Simulation summary

formula, symmetry, case, method, result
CuHg2GaS4, I-4, -, HSE06, theoretical band gap 1.02 eV
PdAs2(100)/TaC(100), -, -, r²SCAN+rVV10, work of separation 1.34 J/m²; shortest distance across 2.72 Å; contact potential 1.24 eV
titanium(III) chloride, P3_1, -, r²SCAN+U+rVV10, gap slope with pressure -75.4 meV/GPa; theoretical gap slope with log volume 1.28 eV; theoretical least direct gap slope with log volume 1.35 eV; log moment slope with log volume 0.08; hydrostatic bulk modulus 16.9 GPa
CuSnAsSb, R3m, -, PBEsol, lowest optical phonon at the zone centre (negative if imaginary) 32.28 cm⁻¹; resistivity from phonons at 300 K (in the basal plane) 34.53 μΩ cm; resistivity from phonons at 300 K (along c) 47.78 μΩ cm; electron-phonon coupling constant λ 0.586; electrons' mean free path at 300 K 5.125 nm
Sc4TaRu5, P4/mmm, -, r²SCAN, elastic constant (C11) 332 GPa; elastic constant (C12) 102 GPa; elastic constant (C13) 98.3 GPa; elastic constant (C33) 296 GPa; elastic constant (C44) 59.5 GPa; elastic constant (C66) 63.0 GPa
WMo2O6, P42/mnm, (110) surface, r²SCAN, surface energy 1.14 J/m2
Zr4Co2In4Sn, P2/m, -, r²SCAN, "electrons per atom (filled shells, In 5p) 2.2; band centre from the Fermi level (filled shells, In 5p) -2.96 eV; electrons per atom (filled shells, Sn 5s) 1.3; band centre from the Fermi level (filled shells, Sn 5s) -7.71 eV; electrons per atom (filled shells, Sn 5p) 2.7; band centre from the Fermi level (filled shells, Sn 5p) -3.24 eV"
Ti3Re4Si, Pmmm, -, HSE06, density of states within about 0.2 eV of the Fermi level 0.557 states/eV per atom